formula & space group & method & computed smallest direct gap [eV] \\
\hline
TlAl3Te5 & Cmcm & HSE06 & 1.48 \\
rhombohedral Sr3Cu2S2F4 & No. 166 & r2SCAN & 1.79 \\